Computed values

| formula | symmetry | theory | calculated energy band gap [eV] |
|---|---|---|---|
| Ag2MgMnCl6 | R3 | HSE06 | 4.39 |